DFT results

Q: What does r²SCAN give for YScZrB6 in P6mm?
A: The volume of the unit cell (Z = 1) is 97.02 Å³.

Q: What does HSE06 give for CoNi8CuSn2 in P3m1 (remark: doubtful: the cell isn't fully relaxed)?
A: The volume of the conventional unit cell is 151.9 Å³ and the number of formula units Z is 1.

Q: What does MACE-MPA-0 (machine-learned potential) give for Rb4FeSbCl12 in P4/mmm?
A: The unit cell volume (18 atoms) is 556.7 Å³.

Q: What does r²SCAN give for Zn2TiMoN4 (zinc titanium molybdenum nitride) in Pc, #7?
A: The conventional cell volume (Z = 2) is 197.0 Å³ and the volume per atom is 12.31 Å³.

Q: What does r²SCAN give for TmB2C in R-3m, #166?
A: The unit cell volume (hexagonal axes, 36 atoms) is 391.0 Å³.

Task: estimate the HSE06 result for MoIr3Si5 (molybdenum iridium silicide) in P3m1, #156.
Answer: unit-cell volume (9 atoms) 140.0 Å³

Q: What does PET-OMat-S (machine-learned potential) give for Nb2Mo3Si (niobium molybdenum silicide) in Cmmm, #65?
A: The unit cell volume (12 atoms) is 192.8 Å³ and the volume per atom is 16.07 Å³.

Q: What does r²SCAN give for Hf2PdCu3Al2 in P-4m2?
A: The unit cell volume (Z = 1) is 120.6 Å³.